DFT results

| formula | space group | system | functional | remark | result |
|---|---|---|---|---|---|
| BaAgNiAl5 | C2/m | +1.5% strain applied along the [010] axis | DFT (r2SCAN) | - | lattice parameter a 8.333 Å; lattice parameter b 10.37 Å; unit cell dimension c 8.341 Å; density ρ 4.639 g/cm^3; average nearest-neighbor distance ⟨d_NN⟩ 2.570 Å; minimum distance from Ni to its nearest neighbors 2.318 Å |
| Mg5ZrTa3 | C2/m | C2/m order with 43% unlike pairs | hybrid DFT (HSE06) | - | calculated E_g 0.00 eV |
| amorphous Zr33.33O66.67 | - | missing Zr atom, average over sites | hybrid DFT (HSE06) | this method missed its lab check; a learned potential made the glass; only 1 of 6 sites gave a value | unrelaxed charge transition level from E_VBM, -3 → -2 in the -3 geometry 0.30 eV; E_CBM − ε_vert(-3→-2) 4.94 eV |
| Hf3TiSb2 | Immm | (101) surface, ending in half a plane of Hf over Sb | DFT (r2SCAN) | - | local magnetic moment of the topmost Ti atoms 1.01 μB |